Simulation summary

At the r2SCAN level, Ca2ZrTiSi2O10 in P-1 (at 600 K) shows a frequency below which heat is carried in 100 nm grains (50%) of 140 cm-1 and a frequency below which heat is carried in 100 nm grains (90%) of 662 cm-1.
According to r2SCAN+U, MoHf₂O₆ in P1̄ (at 600 K) has a frequency below which heat is carried in 100 nm grains (50%) of 106 cm-1 and a frequency below which heat is carried in 100 nm grains (90%) of 311 cm-1.
At the r2SCAN+U level, MnNiTb₂O₆ in P2₁/c (at 600 K) shows a frequency below which heat is carried in 100 nm grains (50%) of 72 cm-1 and a frequency below which heat is carried in 100 nm grains (90%) of 260 cm-1.
At the r2SCAN level, Ho₂SiO₄S in Pbcm (at 600 K) shows a frequency below which heat is carried in 100 nm grains (50%) of 71 cm-1 and a frequency below which heat is carried in 100 nm grains (90%) of 342 cm-1.